First-principles data

formula; symmetry; system; theory; result
Cu₃IrMn₃Te; C2/m; -; DFT (r2SCAN); formation energy per atom 0.06 eV/atom
FeMnV₃; C2/m; -; r2SCAN + SOC; spin magnetization μ₀M 0.13 T
TiCs₂Se₃; Cmcm; biaxial ε∥ = +2%, (010) plane; DFT (r2SCAN); softest optical mode frequency at q = 0 (negative if unstable) 31.92 cm^-1
Lu₂N; P3̄m1; -; SevenNet-l3i5 (machine-learned potential); formation energy per atom -1.18 eV/atom
Pd₁₆S₇; I4̄3m; -; DFT (r2SCAN); "imaginary part of the interband dielectric function at 0.5 eV 38; imaginary part of the interband dielectric function at 0.75 eV 39; imaginary part of the interband dielectric function at 1 eV 36; imaginary part of the interband dielectric function at 1.25 eV 29; imaginary part of the interband dielectric function at 1.5 eV 25; imaginary part of the interband dielectric function at 2 eV 13"
wolframite-type ScNbO4; P2/c; In substituting for Sc, 1 in 4; DFT (r2SCAN); substitution energy 5.20 eV
(100)-oriented Fe₂NpSi₂ surface; I4/mmm; t_film = 3.9 Å; N12; calculated band gap 0.00 eV
C₅H₁₂ClNO; P2₁/c; -; r2SCAN+rVV10; "modulus of the nitrogen nuclear quadrupole coupling e²Qq/h 4.63 MHz; N NQR frequency ν_NQR (highest line) 3.68 MHz; Vzz(Cl) 32.5 ×10²¹ V/m²; Cl quadrupolar asymmetry parameter ηQ 0.01; modulus of the chlorine nuclear quadrupole coupling e²Qq/h 64.2 MHz; Cl NQR frequency ν_NQR (highest line) 32.1 MHz"
C₁₂H₁₂F₆N₄Si; P1̄; -; r2SCAN+rVV10; energy offset between the first and second valence bands 0.20 eV
ordered Ba₀.₅Sr₀.₅Al₂O₂Se₂; C222; -; DFT-PBEsol; formation energy per atom -1.92 eV/atom
Bi(011̄2)/1L InSe; -; -; r2SCAN+rVV10; "ideal work of separation (unrelaxed) 0.284 J m⁻²; work function Φ of the contact 4.111 eV; E_vac(with sheet) − E_vac(without sheet) 0.138 eV"
Rh₂TeO₆; P4₂/mnm; hole transport; HSE06 + SOC; "Seebeck coefficient at 300 K and a carrier concentration of 1e+18 cm⁻³ 732 μV/K; Seebeck coefficient at 300 K and a carrier concentration of 1e+19 cm⁻³ 533 μV/K; Seebeck coefficient at 300 K and a carrier concentration of 1e+20 cm⁻³ 336 μV/K; Seebeck coefficient at 300 K and a carrier concentration of 1e+21 cm⁻³ 142 μV/K"
WAu4; R-3m; -; DFT-PBEsol; density of states within about 0.2 eV of the Fermi energy 0.505 states/eV per atom
Cu₂Au₇; P3̄1m; -; DFT-PBEsol; formation energy per atom 0.00 eV/atom
IrMgCa₄; C2/c; -; DFT (r2SCAN); "imaginary part of the interband dielectric function at 3 eV 5.1; imaginary part of the interband dielectric function at 5 eV 3.2"
HgAg₂SiS₄; Pmn2₁; missing Hg atom, in the growth environment that most promotes this defect; r2SCAN with HSE06 band edges; ΔHf (EF = E_VBM + Eg/2) 0.73 eV